First-principles data

Formula, Symmetry, Theory, Remark, Result
NaZrSe2, R-3m, DFT-r2SCAN, -, "unit-cell volume (hexagonal axes, Z = 3) 270.8 Å³"
GeSe2, P42/mnm, DFT-PBEsol, -, volume of the conventional unit cell 139.3 Å³; number of atoms in the cell 6; volume per atom 23.22 Å³
Fr2Na3ICl4, Cm, DFT-PBEsol, -, unit-cell volume 654.4 Å³; number of atoms in the cell 20; volume per atom 32.72 Å³
Zn3(BO3)2 (zinc orthoborate), C2/c, DFT-r2SCAN, -, cell volume (88 atoms) 979.4 Å³; volume per atom 11.13 Å³
Tl3LaO3, C2/m, r2SCAN+rVV10, -, unit cell volume (Z = 4) 616.6 Å³; volume per atom 22.02 Å³
BaSr2CaSe3S, Pm, DFT-PBEsol, -, unit cell volume 234.4 Å³; number of formula units Z 1
Sn3Sb2Se6, P-31m, DFT-r2SCAN, -, unit-cell volume (Z = 1) 317.8 Å³
Zr2PtSi2, C2/m, DFT-r2SCAN, -, unit-cell volume (Z = 4) 342.2 Å³
EuIrPt, Imma, DFT-PBEsol, -, unit-cell volume 219.4 Å³; number of atoms in the cell 12; volume per atom 18.28 Å³
HfSnO4, I41/amd, DFT-PBEsol, -, unit cell volume (24 atoms) 308.2 Å³
SrAg2Cu, R3m, DFT-r2SCAN, -, "unit cell volume (hexagonal axes, 12 atoms) 280.7 Å³; volume per atom 23.39 Å³"
TiGe, P63/mmc, DFT-r2SCAN, doubtful, cell volume V 85.56 Å³; number of formula units Z 2